Calculated properties

At the HSE06 level, I2Yb (Pnnm, No. 58) (remark: doubtful: two programs disagree under PBEsol; 4f levels left out) shows a calculated minimum vertical band gap of 4.653 eV. At the HSE06 level, CdPb6S7 (I4/mmm, No. 139) ((001)-plane biaxial strain: -0.5%) shows a calculated minimum vertical band gap of 1.219 eV. According to MN15, wurtzite MgSe has a calculated minimum vertical band gap of 4.714 eV. When MgSe (zinc blende, F-43m) is measured, the band gap is 4.05 eV (300 K). According to GLLB-SC, rock-salt CaTe (Fm-3m) (-2.4% biaxial strain in the (001) plane) has a calculated minimum vertical band gap of 3.800 eV. At the HSE06 level, Cd5S3Se2 (I-4m2, No. 119) shows a calculated minimum vertical band gap of 1.742 eV. At the rVV10 level, rock-salt BeS shows a calculated minimum vertical band gap of 4.056 eV. According to BLYP, AgBaLaS3(010) surface (P2_1/m, No. 11) (8.5 Å thin film) has a calculated minimum vertical band gap of 2.066 eV. At the GW (G0W0 from PBEsol) level, SeTe7W4 (Pm, No. 6) (+2.4% uniaxial strain parallel to [100]) shows a calculated minimum vertical band gap of 1.085 eV. According to rev-vdW-DF2, a slab cut parallel to the (11-20) plane of AsISr2 (with a thickness of about 9 Å, orientation given in the ordered crystal's own axes) has a calculated minimum vertical band gap of 0.961 eV. According to HSE06, KTaF6 (R-3m) has a calculated minimum vertical band gap of 8.352 eV and a hole effective mass (harmonic mean over directions) of 3.603 m_0. At the HSE06 level, H2HfSe (Pmn2_1, No. 31) shows a calculated minimum vertical band gap of 0.810 eV. At the r2SCAN level, SnC (P42/mnm) shows a calculated minimum vertical band gap of 1.250 eV.